We ran r²SCAN+rVV10 on aluminum diboride (0001) on lutetium (0001) and found that its work of separation (WoS) is 4.53 J m-2 and its minimum interfacial distance is 2.35 Å.
We ran MACE-MPA-0 (machine-learned potential) on Li3PSe4 (Pmn21) (at 3 GPa) and found that its cell volume per atom is 22 A^3/atom.
When a neutral B interstitial in Ti5Se8 (C2/m) (26-atom cell, Se-rich) is calculated with r²SCAN, the defect formation enthalpy ΔH_f is 2.5 eV.
When NiTa₂P (Amm2) is calculated with r²SCAN, the imaginary part of the interband dielectric function at 0.5 eV is 45, the imaginary part of the interband dielectric function at 0.75 eV is 35, the imaginary part of the interband dielectric function at 1 eV is 25, the imaginary part of the interband dielectric function at 1.25 eV is 25, the imaginary part of the interband dielectric function at 1.5 eV is 28 and the imaginary part of the interband dielectric function at 2 eV is 26.
When La2CoIn (P4/mmm) is calculated with r²SCAN, the λ at the reflectance dip is 700 nm and the reflectivity at the dip is 55 %.
When a sheet of SnGeTe2 (two layers, turned 180°, Sn over Ge) is calculated with rSCAN, the density of states within about 0.2 eV of the Fermi energy is 0.195 states/eV per atom.
When ZnKAs (P6̄m2) is calculated with r²SCAN+rVV10, the Zn NQCC (absolute value) is 37.4 MHz, the highest Zn NQR frequency is 11.2 MHz, the V_zz at the As nucleus is -5.01 ×10²¹ V/m², the arsenic electric field gradient (EFG) asymmetry parameter is 0.00, the As NQCC (absolute value) is 37.7 MHz and the highest As NQR frequency is 18.8 MHz.
When hole-type charge carriers in InZnAgTe₃ (Cm) is calculated with HSE06 + spin-orbit coupling, the peak τ-scaled power factor σS²/τ at 300 K is 6.0 ×10¹⁰ W/(m K² s), the peak τ-scaled power factor σS²/τ at 600 K is 18 ×10¹⁰ W/(m K² s) and the peak τ-scaled power factor σS²/τ at 900 K is 30 ×10¹⁰ W/(m K² s).
When A15 CoV₃ is calculated with r²SCAN, the unscreened Drude ħω_p is 3.51 eV, the energy of the lowest-lying plasmon is 11.18 eV, the −ε′/ε″ (633 nm) is 0.27, the α_s (opaque sample) is 31 %, the daylight transmittance of a 10 nm film is 10 % and the average imaginary part of the interband relative permittivity (800–2500 nm) is 71.
We ran HSE on ordered Mg₀.₅Cd₀.₅SiP₂ (I4̄) (under biaxial strain of -2.4% in the (001) plane) and found that its calculated band gap E_g is 2.4 eV.
We ran HSE06 + spin-orbit coupling on hole-type charge carriers in GaLaBaS₄ (P2₁/m) and found that its S (900 K, doping 1e+18 cm⁻³) is 661 μV K⁻¹, its S (900 K, doping 1e+19 cm⁻³) is 463 μV K⁻¹, its S (900 K, doping 1e+20 cm⁻³) is 267 μV K⁻¹ and its S (900 K, doping 1e+21 cm⁻³) is 90 μV K⁻¹.
We ran HSE on Zn₂GeTe₄ (I4̄) and found that its cell volume per atom is 30 A^3/atom.
We ran r²SCAN+rVV10 on amorphous Ge46Si17Se27Te10 (remark: a learned potential made the glass) and found that its electronic dielectric constant is 13.5 and its ε_s is 22.0.
When Sc₂SiBSe (P6̄m2) is calculated with GGA-PBEsol, the phonon-limited resistivity along the most conductive direction at 300 K is 12.69 μΩ·cm, the electrical resistivity anisotropy ratio (max/min) is 8.86, the Ziman resistivity ρ_e-ph at T = 77 K is 1.33 μΩ·cm, the relative temperature coefficient of the electron-phonon resistivity, d(ln ρ)/dT, at 300 K is 0.436 % per K, the Drude transport lifetime τ_tr at T = 300 K is 17.5 fs and the ħω_p (PBEsol) is 3.94 eV.
We ran r²SCAN on DySCl (P2₁/c) and found that its single-crystal elastic constant C44 is 28.5 GPa, its single-crystal elastic constant C55 is 22.0 GPa, its single-crystal elastic constant C66 is 30.7 GPa, its single-crystal elastic constant C15 is 13.5 GPa, its single-crystal elastic constant C25 is -7.3 GPa and its single-crystal elastic constant C35 is -1.5 GPa.
We ran HSE on Al_{Zn} in GaZnON (Pca2₁) and found that its ε(+/0) − E_v is 2.65 eV and its E_c − ε(+/0) is 0.03 eV.
When InSbS₃ (P3m1) is calculated with MACE-MPA-0+D3(BJ) (machine-learned potential), the min. optical phonon freq. at Γ (imag. as negative) is 52.38 cm^-1.
When Ca2HfSnN4 (P2/m) is calculated with r²SCAN, the Hf–N nearest-neighbor distance is 2.23 Å, the Sn–N nearest-neighbor distance is 2.24 Å and the Ca–N nearest-neighbor distance is 2.44 Å.
When a (021)-oriented surface of Ga₂Ta (Cmcm) is calculated with r²SCAN, the surface formation energy is 1.8 J m-2.
We ran r²SCAN on neutral Liᵢ in ilmenite MnCoO₃ (40-site supercell) and found that its maximum host-atom displacement is 0.165 Å.
We ran r²SCAN on Y2Sc3Pt2 (C2/m) and found that its DOS(E_F) (with SOC) is 0.96 per eV per atom and its cohesive energy with SOC is 5.20 eV atom⁻¹.
When UCuBa₂O₆ (I4/m) is calculated with r²SCAN+U, the calculated band gap E_g is 1.6 eV.
We ran r²SCAN on Y4Fe4Co12B3C (P-6m2) and found that its maximum spin moment within an atomic sphere is 2.96 μ_B, its average spin splitting within 1 eV below the valence band maximum is 0.005 eV, its average spin splitting within 1 eV above the conduction band minimum is 0.004 eV, its largest transport spin polarization is 0.0 % and its stabilization energy of the best altermagnetic state over the best competing magnetic state is 3.1 meV per magnetic atom.
We ran r²SCAN+rVV10 on C₁₂H₁₅ClO₃S (C2) and found that its E_form is -0.2 eV atom⁻¹.